First-principles data

Q: What does r²SCAN with HSE06 band edges give for a substitutional cobalt impurity at the tantalum site (CoTa) in fergusonite HoTaO₄ [C2/c] (remark: 4f levels left out)?
A: The charge-state transition level (2−/−) referenced to the VBM is 2.41 eV, the charge-state transition level (2−/−) under the CBM is 3.30 eV, the charge-state transition level (3−/2−) referenced to the VBM is 3.59 eV and the charge-state transition level (3−/2−) under the CBM is 2.12 eV.

Q: What does HSE06 give for a substitutional fluorine impurity at the selenium site (FSe) in CdGa₄Sb₄Se [R3m]?
A: The charge-state transition level (−/+) referenced to the VBM is 0.65 eV and the charge-state transition level (−/+) under the CBM is 0.15 eV.

Q: What does r²SCAN with HSE06 band edges give for Sr vacancy in alpha-SrCN2 [Pnma] (remark: further charges may be stable)?
A: The charge-state transition level (2−/−) referenced to the VBM is 1.91 eV and the charge-state transition level (2−/−) under the CBM is 2.93 eV.

Q: What does HSE06 give for a silicon–carbon defect pair (SiB–CN) in BN [F4̄3m]?
A: The charge-state transition level (0/+) referenced to the VBM is 0.03 eV and the donor ionization energy (0/+) is 5.77 eV.

Task: estimate the r²SCAN with HSE06 band edges result for Ba on K's site in K4Nb8SiO18(PO4)4 [P-4m2] (site 1a at 0 0 0) (remark: further charges may be stable; By its imaginary polar vibration the perfect crystal would distort at 0 K, and these numbers are for the undistorted form).
Answer: charge-state transition level (0/+) referenced to the VBM 3.48 eV and donor ionization energy (0/+) 0.00 eV

Q: What does HSE06 give for an oxygen vacancy defect (VO) in tetragonal Er₂Ge₂O₇ (8b site (0.03, 0.08, 0.87)) (remark: further charges may be stable; 4f levels left out)?
A: The charge-state transition level (0/2+) referenced to the VBM is 2.88 eV and the charge-state transition level (0/2+) under the CBM is 2.90 eV.

Q: What does DD-RSH-CAM give for a substitutional lanthanum impurity at the aluminum site (LaAl) in YAG (Y₃Al₅O₁₂) [Ia3̄d] (16a site at (0, 0, 0))?
A: The charge-state transition level (0/+) referenced to the VBM is 1.65 eV and the donor ionization energy (0/+) is 6.50 eV.

Q: What does HSE06 give for a silver antisite on the arsenic site (AgAs) in Rb₂AgAs₃Se₆ [P2₁/c] (Wyckoff 4e, x = 0.28, y = 0.09, z = 0.65)?
A: The acceptor ionization energy (−/0) is 1.00 eV, the charge-state transition level (−/0) under the CBM is 1.14 eV, the charge-state transition level (2−/−) referenced to the VBM is 1.10 eV and the charge-state transition level (2−/−) under the CBM is 1.04 eV.